DFT results

Calculations on HfCr2 in Fd-3m with GGA-PBEsol yield a lowest optical-branch frequency at the BZ center (negative for an imaginary mode) of 164.8 1/cm.

Calculations on ordered TaSi0.5Ge1.5 in C2, no. 5 with MACE-MPA-0 (machine-learned potential) yield a lowest optical-branch frequency at the BZ center (negative for an imaginary mode) of 101.8 1/cm.

With optPBE-vdW, we obtain for Ti3Cu2 in I4/mmm, no. 139 a lowest optical-branch frequency at the BZ center (negative for an imaginary mode) of 143.0 1/cm.

Calculations on In3GaP2Sb2 in C2/m, no. 12 with GGA-PBEsol yield a lowest optical-branch frequency at the BZ center (negative for an imaginary mode) of 42.57 1/cm.